Calculated properties

According to r²SCAN, intermetallic Mg5InGa2 [Imm2, #44] has a single-crystal elastic constant C44 of 20.8 GPa, a single-crystal elastic constant C55 of 30.2 GPa and a single-crystal elastic constant C66 of 19.2 GPa.

At the r2SCAN+rVV10 level, AgTe2Se3 [I4/mmm, #139] (remark: elastically unstable) shows a single-crystal elastic constant C11 of 83.2 GPa, a single-crystal elastic constant C12 of 68.8 GPa, a single-crystal elastic constant C13 of 8.0 GPa, a single-crystal elastic constant C33 of 66.1 GPa, a single-crystal elastic constant C44 of -2.5 GPa and a single-crystal elastic constant C66 of 49.4 GPa.

According to r²SCAN, Zr7O8N4 [P1, #1] has a single-crystal elastic constant C44 of 94.3 GPa, a single-crystal elastic constant C55 of 105 GPa, a single-crystal elastic constant C66 of 103 GPa, a single-crystal elastic constant C14 of -10.5 GPa, a single-crystal elastic constant C15 of 11.4 GPa and a single-crystal elastic constant C16 of -10.3 GPa.

According to r²SCAN, the lead lutetium sulfide PbLu2S4 [Pnma, #62] has a single-crystal elastic constant C44 of 41.8 GPa, a single-crystal elastic constant C55 of 29.6 GPa and a single-crystal elastic constant C66 of 29.7 GPa.